Simulation summary

HSE06 gives Fr2Sb3 (Fmmm) (on the lattice of Fr2Bi3) a calculated lowest direct bandgap of 0.234 eV.

r²SCAN+rVV10 gives the P63/mmc Zr2InN(0001)/Pnnm InS(010) interface a minimum distance across the interface d_min of 2.52 angstrom and an interface dipole Δ of -1.36 eV.

r²SCAN predicts that orthorhombic InS3Sn2 (Immm) has a plasma frequency of 3.27 eV, a root mean square (RMS) electron velocity on the Fermi surface of 6.76 ×10⁵ m/s, a ρλ of 32.2 ×10⁻¹⁶ Ω m², a lowest Drude plasma frequency of 2.98 eV, a largest principal value of ω_p of 3.68 eV and a resistivity scaling figure of merit ρλ for the best axis of 24.4 ×10⁻¹⁶ Ω m².

r²SCAN gives rhombohedral Mg2O6ScTa (R3) a maximum TSM electromechanical coupling k² of 5.4 %, a maximum effective transverse piezoelectric stress constant of a clamped thin film of 0.98 C/m² and a (e_31,f²/ε)_max of 5.9 GPa.